DFT results

r2SCAN+rVV10 predicts that C<sub>7</sub>H<sub>12</sub>ClNO<sub>6</sub> [P-1, No. 2] has a quadrupole coupling size (Cl) of 8.74 MHz and a highest NQR line (Cl) of 4.62 MHz.
revTPSS predicts that Be<sub>2</sub>Cd<sub>2</sub>S<sub>3</sub>Te [R3m, No. 160] has an electron effective mass of 0.21 electron masses.
r2SCAN+rVV10 with HSE06 band edges predicts that the V<sub>In</sub> defect in CdInPS [R3m, No. 160] (at the allowed chemical potentials that minimize its formation energy) (remark: further charges may be stable) has a formation energy with Fermi level at valence band top (charge +3) of 1.33 eV, a formation energy with Fermi level at valence band top (charge +2) of 1.89 eV, a formation energy with Fermi level at valence band top (charge +1) of 1.88 eV, a formation energy with Fermi level at valence band top (charge 0) of 3.26 eV, a formation energy with Fermi level at valence band top (charge -1) of 4.34 eV and a formation energy with Fermi level at valence band top (charge -2) of 5.61 eV.
HSE06 gives a (11-20)-oriented surface of Hf<sub>2</sub>GaC [P6<sub>3</sub>/mmc, No. 194] (8.1 Å thick layer) a computed band gap of 0.0 eV.
HSE06 predicts that BaAuF<sub>6</sub> [P-1, No. 2] has an electronic permittivity of 3.02, a refractive index of 1.74, a birefringence of 0.284, a reflectance below the gap of 0.073 and an electronic polarisability of 11.3 Å³ per formula unit.
r2SCAN+rVV10 predicts that Li3PaTi2Te6 [C2/m] has a computed band gap of 0.0 eV.
PBEsol predicts that ZrTa<sub>3</sub>Al<sub>2</sub> [Fmm2, No. 42] has a volume of 18 Å³ per atom.
r2SCAN+rVV10 predicts that Sr<sub>2</sub>PaCl<sub>8</sub> [C2/m, No. 12] has a nearest neighbours (Pa–Cl) of 2.60 Å and a nearest neighbours (Sr–Cl) of 2.85 Å.
r2SCAN gives B1 beryllium monoxide a formation energy of -2.5 eV per atom. Measurements on BeO (P63mc) find a formation enthalpy of -610.9 kJ/mol (298 K).
r2SCAN+rVV10 gives ordered Ba<sub>3</sub>Sb<sub>1.5</sub>P<sub>0.5</sub> [P2<sub>1</sub>/c, No. 14] a bulk modulus of 26 GPa.
r2SCAN predicts that Dy<sub>8</sub>CoGa<sub>3</sub> [P6<sub>3</sub>mc, No. 186] has a formation energy of -0.5 eV per atom.
r2SCAN + spin-orbit coupling predicts that NiRhAu<sub>2</sub> [P4mm, No. 99] has a magnetic anisotropy constant of 1.12 MJ/m³, a magnetic anisotropy energy of 0.21 meV per magnetic atom, a magnetic anisotropy field of 8.0 T, a magnetic hardness parameter of 3.38, a bound on the energy product of 25 kJ/m³ and a spin magnetisation of 0.35 T.